Calculated properties

Task: estimate the r2SCAN result for orthorhombic NbNiRhV [Pmmm].
Answer: energy above the ground-state hull 71 meV atom⁻¹, cohesive energy 5.59 eV/atom, DOS(EF) 0.74 per eV per atom, band value of the electronic specific heat coefficient 6.96 mJ/(mol K²) and ρ 9.20 g/cc

Q: What does r²SCAN+U give for tetragonal spinel copper manganite (CuMn2O4)?
A: The energy above the ground-state hull is 33 meV atom⁻¹, the DOS(EF) is 0.31 per eV per atom, the band value of the electronic specific heat coefficient is 5.11 mJ/(mol K²) and the ρ is 5.34 g/cc.
When CuMn2O4 (Fd-3m) is measured, the density is 5.01 g/cm³.